Calculated properties

WC gives antiperovskite Sr3NSb in Pm-3m a volume per atom of 27.2 Å³/atom.
HSEsol predicts that the rubidium indium tin chloride RbInSnCl<sub>6</sub> in Pna2<sub>1</sub>, #33 has a volume per atom of 33.5 Å³/atom.
DFT-PBEsol predicts that the zirconium nickel phosphide ZrNi<sub>2</sub>P<sub>2</sub> in I4/mmm, #139 has a ρ of 7.07 g cm⁻³ and a N(E<sub>F</sub>) of 0.37 per eV per atom.
r2SCAN, from the Fermi surface predicts that LuSc<sub>3</sub>Sn<sub>3</sub> intermetallic in R3c, #161 has an average plasma frequency ω<sub>p</sub> of 0.72 eV.
DFT-PBE predicts that Zr<sub>2</sub>Nb<sub>7</sub>Ga intermetallic in P4/mmm, #123 has a ρ of 7.98 g cm⁻³, a decomposition energy ΔE<sub>d</sub> (compound minus competing phases) of 39 meV atom⁻¹, a crystal binding energy relative to isolated atoms of 6.50 eV per atom and a N(E<sub>F</sub>) of 1.32 per eV per atom.
r2SCAN+rVV10 gives the sodium palladium chloride Na<sub>2</sub>PdCl<sub>4</sub> in P4/mmm, #123 a ρ of 3.03 g cm⁻³, a decomposition energy ΔE<sub>d</sub> (compound minus competing phases) of 33 meV atom⁻¹ and a crystal binding energy relative to isolated atoms of 3.21 eV per atom.
DFT-HSE06 gives Al2BP3 in I-4m2 (+1% uniaxial strain along [100], other dimensions held) a calculated energy band gap of 1.55 eV.
DFT-r2SCAN predicts that GaMoO3 in R-3 has a ΔE<sub>f</sub> of -1.91 eV per atom.